Simulation summary

At the r²SCAN-L level, TaRuCu (I4mm) shows a cell volume (Z = 2) of 88.24 Å³. According to PBEsol, Rh2HgGa (P4_2/mmc) has a unit cell volume (16 atoms) of 240.7 Å³. According to HSE06, Zn2Sn2As3N (C2) has a cell volume (Z = 2) of 348.2 Å³. At the PBE level, defect chalcopyrite CdGa2S4 shows a cell volume V of 329.5 Å³, a number of formula units Z of 2 and a volume per atom of 23.53 Å³. According to r²SCAN+D3(BJ), SrO2 (Pa-3) has a unit cell volume of 188.7 Å³ and a number of formula units Z of 4. At the r2SCAN level, NaLi5O6 (Cm) shows a unit cell volume (Z = 2) of 225.2 Å³ and a volume per atom of 9.383 Å³. According to PBEsol, ScAuGe (P6_3mc) has a cell volume V of 109.2 Å³ and a number of atoms in the cell of 6. At the PBEsol level, rutile-type IrO2 shows a cell volume of 63.06 Å³ and a number of atoms in the cell of 6. At the r²SCAN+D3(BJ) level, BiAsO4 (Pbcn) shows a unit cell volume (Z = 4) of 312.4 Å³. At the r2SCAN level, TaCo2Al (P4/mmm) shows a conventional cell volume of 52.50 Å³ and a number of atoms in the cell of 4. According to r²SCAN+rVV10, Ra2As (P-3m1) has a conventional cell volume (3 atoms) of 171.4 Å³. According to r2SCAN, KSr2NCl2 (P-3m1) has a cell volume (6 atoms) of 149.6 Å³. At the MACE-MPA-0 (machine-learned potential) level, BeCdZnS3 (P3m1) shows a unit cell volume (6 atoms) of 120.5 Å³. At the PET-MAD-S 1.6 (machine-learned potential) level, SrS2 (C2/c) shows a volume of the unit cell of 309.6 Å³ and a number of formula units Z of 4. According to HSE06, Be3H4Cl2 (P1) has a unit cell volume (Z = 1) of 117.1 Å³. According to HSE06, AgBC4N4 (P-43m) has a unit cell volume of 193.4 Å³ and a number of formula units Z of 1. At the r2SCAN level, CuRhSe4 (P2/m) shows a unit cell volume (Z = 1) of 124.0 Å³. At the r²SCAN+rVV10 level, WOBr2I2 (C2/m) shows a cell volume (Z = 2) of 339.6 Å³. At the r2SCAN level, SrGeTeO6 (P312) shows a volume of the conventional unit cell (9 atoms) of 121.6 Å³. At the PBE+U level, BaMnP2O7 (P-1) shows a unit cell volume of 306.0 Å³ and a number of formula units Z of 2. At the r2SCAN level, ZnAg4 (Immm) shows a unit-cell volume (Z = 2) of 166.5 Å³ and a volume per atom of 16.65 Å³. According to r²SCAN+rVV10, BaSrCuH4F (Ama2) has a unit-cell volume of 475.5 Å³, a number of formula units Z of 4 and a volume per atom of 14.86 Å³. At the EAM (force field) level, WMo5 (C2/m) shows a unit cell volume (12 atoms) of 188.5 Å³. According to r2SCAN, Ni12Al11Si (P-3m1) has a cell volume (Z = 1) of 279.6 Å³ and a volume per atom of 11.65 Å³.